compound & space group & theory & result \\
\hline
MgCdSe₂ & R3̄m, #166 & DFT-PBE & volume of the conventional unit cell (hexagonal axes) 270.3 Å³; number of formula units Z 3 \\
Sn₆SiGe₃ & R3m, #160 & hybrid DFT (HSE06) & volume of the conventional unit cell (hexagonal axes, 30 atoms) 889.4 Å³ \\
MgNb₃Ir₂NiIn₂ & Amm2, #38 & r2SCAN+rVV10 & volume of the conventional unit cell (18 atoms) 296.4 Å³; volume per atom 16.47 Å³ \\
Na₂PtS₂ & Cmc2₁, #36 & hybrid DFT (HSE06) & volume of the conventional unit cell 404.0 Å³; number of formula units Z 4 \\
HfTiSi₂ & P2₁/m, #11 & DFT-PBEsol & volume of the conventional unit cell 125.4 Å³; number of formula units Z 2 \\
rock-salt lithium chloride & - & PBE+D3(BJ) & volume of the conventional unit cell 127.7 Å³; number of atoms in the cell 8 \\
YPt₂Si & Pnma, #62 & DFT (r2SCAN) & volume of the conventional unit cell (Z = 4) 279.0 Å³ \\
Co₃Ge & Fm3̄m, #225 & DFT-PBEsol & volume of the conventional unit cell 175.9 Å³; number of formula units Z 4 \\
V5Mo & Cmmm & PET-OMat-S (machine-learned potential) & volume of the conventional unit cell 165.7 Å³; number of formula units Z 2 \\
Pt10InSn & C2/m & hybrid DFT (HSE06) & volume of the conventional unit cell (Z = 2) 379.6 Å³; volume per atom 15.82 Å³ \\
Cd₃HgTe₄ & Pm3̄m, #221 & SevenNet-0 (machine-learned potential) & volume of the conventional unit cell 233.4 Å³; number of formula units Z 1 \\
MnP-type nickel monosilicide & - & MACE-MPA-0 (machine-learned potential) & volume of the conventional unit cell (Z = 4) 96.62 Å³ \\